DFT results

formula, symmetry, case, method, remark, result
dhcp Al, P6_3/mmc, -, EAM (force field), without LO-TO splitting, highest zone-center phonon 313 cm-1
LaAgZnGa2, I-4m2, -, r2SCAN, -, interband ε2 (3 eV) 11; interband ε2 (5 eV) 9.3
ZnO/CdZnO (Cd content 12.5%) heterojunction (substrate: GaN(10−10)), -, -, HSE06 + spin-orbit coupling, -, electron barrier from the first layer into the second -0.285 eV; computed first layer's gap 2.47 eV; computed second layer's gap 2.13 eV
Mg2MoRh3, P4/mmm, -, r2SCAN, -, width of hyperbolic range 0.00 eV; mean interband ε2 from 800 to 2500 nm 35
FrBa2F5, I4/mmm, -, HSE06, -, electron effective mass 0.47 m_e
Sr2Zn3Ge, Fmmm, -, r2SCAN, -, reflectance (450 nm) 31 %; reflectance (550 nm) 59 %; reflectance (633 nm) 65 %; reflectance (650 nm) 66 %
V2Mn3Si, Cmmm, -, r2SCAN, -, field gradient Vzz (V) -0.91 ×10²¹ V/m²; field gradient's asymmetry (V) 0.62; quadrupole coupling size (V) 1.14 MHz; highest NQR line (V) 0.234 MHz; field gradient Vzz (Si) 2.34 ×10²¹ V/m²; field gradient's asymmetry (Si) 0.16
Na2PH, I4mm, -, PET-OMAD-S (machine-learned potential), -, lowest optical phonon at the zone centre (negative if imaginary) 118.5 cm⁻¹
P(010) with an AlB2-type YSi2(10-11) overlayer, -, -, r2SCAN+rVV10, this method failed a lab check: work of separation, work of separation 0.56 J/m²
scheelite-type CaSeO4, -, calcium vacancy, r2SCAN with HSE06 band edges, further charges may be stable, emission width at 300 K (electron capture at charge -1) 0.75 eV
HfNbSnB, P-3m1, -, r2SCAN, -, interband ε2 (3 eV) 17; interband ε2 (5 eV) 11
AlAs(110)/Cu3TaSe4(110) heterojunction, -, -, r2SCAN+rVV10 with HSE06 band edges, -, valence offset (film less substrate) 0.04 eV; conduction offset (film less substrate) -0.37 eV